First-principles data

## HfZn2Al3 in Cmmm
r2SCAN results
DOS at EF: 0.25 per eV per atom